Computed values

1. CoPt₃Ni₄ in P4/mmm, no. 123: r²SCAN cell volume V (8 atoms) 100.4 Å³
2. Ba₃Br₄Cl₂ in P1, no. 1: r²SCAN cell volume V (Z = 4) 1173 Å³
3. Cu₂PNS₂ in Cmc2₁, no. 36: r²SCAN cell volume V (24 atoms) 341.3 Å³
4. NiTiAl₂ in P3m1, no. 156: OFR2 cell volume V (Z = 1) 57.42 Å³, volume per atom 14.36 Å³
5. HfTi₂VO₈ in Cm, no. 8: SevenNet-0+D3(BJ) (machine-learned potential) cell volume V 303.0 Å³, number of atoms in the cell 24
6. Pt₂CuAl₆ in I4/mmm, no. 139: r2SCAN+SOC cell volume V (18 atoms) 299.9 Å³, volume per atom 16.66 Å³
7. ordered Cd₀.₄Zn₀.₆S₀.₄Te₀.₆ in R3m, no. 160: PET-OMat-S+D3(BJ) (machine-learned potential) cell volume V (hexagonal axes) 808.4 Å³, number of atoms in the cell 30
8. wurtzite MgSe: PET-OMat-S (machine-learned potential) cell volume V (Z = 2) 107.8 Å³, volume per atom 26.95 Å³
9. MgPb₄S₅ in R3̄m, no. 166: PET-MAD-S 1.6 (machine-learned potential) cell volume V (hexagonal axes) 746.6 Å³, number of formula units Z 3
10. CaB₂O₄ in Cccm, no. 66: HISS+SOC cell volume V (28 atoms) 267.1 Å³
11. Bi12WMo3Te2O36 in P1: r²SCAN cell volume V 733.3 Å³, number of atoms in the cell 54
12. MnCo2Al2Ga2 in F222: GGA-PBEsol cell volume V 723.2 Å³, number of atoms in the cell 56
13. B₂NP in R3m, no. 160: r2SCAN+SOC cell volume V (hexagonal axes, Z = 6) 210.1 Å³
14. MnGeTeO₆ in P4₂nm, no. 102: r²SCAN cell volume V 193.9 Å³, number of formula units Z 2
15. Sc₄InAlBN₇ in Cm, no. 8: GGA-PBE cell volume V 313.6 Å³, number of formula units Z 2
16. TcAl in P4/nmm, no. 129: r²SCAN cell volume V 56.00 Å³, number of formula units Z 2